{"formula": "K2CN2", "sg": "C2/m", "xc": "r²SCAN+rVV10", "bulk modulus B0 [GPa]": 37}
{"formula": "CaLaAsSe", "sg": "R3m", "xc": "PET-OMAD-S (machine-learned potential)", "volume [Å³ per atom]": 27.5}
{"formula": "Bi2ZnZrO6", "sg": "R3", "xc": "r2SCAN", "electron effective mass for density of states calculations [m₀]": 1.5, "conduction-band effective DOS at 300 K [per cm³]": 4.5e+19, "ΔE to next CB [eV]": 0.88, "hole effective mass mh* [m₀]": 2.3, "hole density-of-states effective mass [m₀]": 9.4, "effective density of states for holes at T = 300 K [per cm³]": 7.2e+20}
{"formula": "Mg2CdSe3 (010) surface", "sg": "Cc", "case": "6.3 Å film", "xc": "LDA", "remark": "doubtful: it includes the strain energy of another functional's geometry", "surface formation energy [J m-2]": 0.58}
{"formula": "amorphous Sr20Ti20O60", "case": "H-on-O substitution, mean over sites, Fermi level at the valence band's top, against H2 molecules and O2 molecules", "xc": "HSE06", "remark": "this method failed its lab check; a learned potential made the glass; the carrier often lies away from the defect", "formation energy in charge state -1 [eV]": 8.73}
{"formula": "Ag2ZnHfTe4", "sg": "I-4", "xc": "PBEsol", "me* [m₀]": 0.45}
{"formula": "Y4RuAu3", "sg": "P4/mmm", "xc": "r2SCAN", "g(EF) [per eV per atom]": 0.59}
{"formula": "NiV3O8", "sg": "P1", "xc": "r²SCAN+U", "mean Ni on-site force constant [N/m]": 214, "mean V on-site force constant [N/m]": 476, "mean O on-site force constant [N/m]": 238}
{"formula": "CrCoIr2", "sg": "Pmm2", "xc": "r2SCAN", "lightness (L*)": 85, "a*": 1, "b* coordinate in CIELAB colour space": 1, "C* (CIELAB color)": 2}
{"formula": "AlPS4", "sg": "C2/m", "case": "ultrathin sheet, 3 layers", "xc": "r²SCAN+D3(BJ)", "calculated min. direct gap [eV]": 2.475}
{"formula": "ZrFeB4", "sg": "Cmmm", "xc": "r2SCAN", "G-modulus [GPa]": 203, "Young's modulus E [GPa]": 468, "lateral contraction ratio ν": 0.15, "calculated density [g cm⁻³]": 5.98, "incompressibility K [GPa]": 219, "universal anisotropy": 0.19}
{"formula": "K2UO2S2", "sg": "C2/m", "xc": "r2SCAN", "⟨q_Bader⟩(K) [e]": 0.85, "⟨q_Bader⟩(U) [e]": 2.65, "⟨q_Bader⟩(O) [e]": -1.03, "⟨q_Bader⟩(S) [e]": -1.15}
{"formula": "MnCoSi4", "sg": "P4/mmm", "case": "double counting: fixed, bands: pbesol, kelvin: 600", "xc": "PBEsol+DMFT at 600 K with a fixed double counting, paramagnetic", "calculated paramagnetic-phase band gap from dynamical mean-field theory [eV]": 0.0, "DMFT mass renormalization": 1.35, "DMFT electronic specific heat coefficient per formula unit [mJ/(mol K²)]": 7.2, "DMFT persistent local moment [μ_B]": 0.28, "highest DMFT-calculated instantaneous local moment along the quantization axis [μ_B]": 1.76}
{"formula": "Ni(VO)2(PO4)2·4H2O", "sg": "I4/m", "xc": "r²SCAN+U", "in-plane (ab) hole effective mass [m₀]": 6.7, "hole effective mass along c [m₀]": 32}
{"formula": "SrRh3Ga2", "sg": "P6/mmm", "xc": "r2SCAN", "ε′(633 nm)": -5.3, "ε2 at 633 nm": 13}
{"formula": "SrIn2O4", "sg": "Pnma", "case": "at 300 K", "xc": "r2SCAN", "phononic part of the thermal conductivity [W/(m K)]": 7.1, "phonon thermal conductivity of the isotopically pure crystal [W/(m K)]": 7.2, "polycrystalline lattice thermal conductivity (100 nm grain size) [W/(m K)]": 4.9, "lattice thermal diffusivity αL [mm²/s]": 2.8, "constant-volume volumetric heat capacity ρc_v [MJ/(m³ K)]": 2.58, "heat-capacity-weighted mean anharmonic linewidth relative to frequency (%)": 2.1}
{"formula": "W2GaC", "sg": "R3m", "xc": "PBEsol", "softest optical mode frequency at q = 0 (negative if unstable) [cm^-1]": 97.16}
{"formula": "Ti2Pt2Au", "sg": "P4/mbm", "xc": "r2SCAN", "stiffness coefficient c11 [GPa]": 237, "stiffness coefficient c12 [GPa]": 172, "stiffness coefficient c13 [GPa]": 170, "stiffness coefficient c33 [GPa]": 188, "stiffness coefficient c44 [GPa]": 68.4, "stiffness coefficient c66 [GPa]": 72.1}
{"formula": "Zn3N2", "sg": "Ia-3", "case": "hole transport", "xc": "r²SCAN + spin-orbit coupling", "remark": "The undoped crystal's own electrons and holes change the coefficient by 10 μV/K or more up to 10¹⁹ per cm³ at 300 K, up to 10²⁰ at 600 K and up to 10²⁰ at 900 K, and the second set's often at heavier doping and lower temperature too. Those values, of which some even have their sign reversed, hang on the gap, and on giving electrons and holes the same relaxation time. r2SCAN usually makes a gap too narrow. HSE06 gives these bands a gap of 0.93 eV", "thermoelectric power at 600 K and a carrier density of 1e+18 cm⁻³ [μV/K]": -81, "thermoelectric power at 600 K and a carrier density of 1e+19 cm⁻³ [μV/K]": 66, "thermoelectric power at 600 K and a carrier density of 1e+20 cm⁻³ [μV/K]": 309, "thermoelectric power at 600 K and a carrier density of 1e+21 cm⁻³ [μV/K]": 145}
{"formula": "Cu3VTe3S", "sg": "R3m", "case": "at 600 K", "xc": "r2SCAN", "lattice thermal conductivity (κl) along [100] [W/(m K)]": 3.0, "lattice thermal conductivity along the b axis [W/(m K)]": 3.0, "κL,c [W/(m K)]": 3.0}
{"formula": "ScBr2I", "sg": "Cmcm", "xc": "r2SCAN", "bulk modulus B0 [GPa]": 11}
{"formula": "Co2CrGe", "sg": "P4/mmm", "xc": "r2SCAN", "⟨q_Bader⟩(Co) [e]": -0.34, "⟨q_Bader⟩(Cr) [e]": 0.72, "⟨q_Bader⟩(Ge) [e]": -0.04}
{"formula": "LiRh2Si2", "sg": "P4/mbm", "case": "free carriers (electrons)", "xc": "HSE06 + spin-orbit coupling", "peak thermoelectric power factor per relaxation time at 600 K [×10¹⁰ W/(m K² s)]": 0.00083, "peak thermoelectric power factor per relaxation time at 900 K [×10¹⁰ W/(m K² s)]": 0.0028}
{"formula": "SrPdAu4", "sg": "P-6m2", "xc": "PET-MAD-S 1.6 (machine-learned potential)", "E_form [eV atom⁻¹]": -0.51}